Ag2Co3F8 (C2/m) by r²SCAN+U => volume 14.0 Å³/atom
hexagonal Y4As3Te (P63/mmc) by r²SCAN+rVV10 => states at the Fermi level per eV per atom of its element (Y 4d) 0.37, states at the Fermi level per eV per atom of its element (As 4s) 0.001, states at the Fermi level per eV per atom of its element (As 4p) 0.059, states at the Fermi level per eV per atom of its element (Te 5s) 0.003, states at the Fermi level per eV per atom of its element (Te 5p) 0.031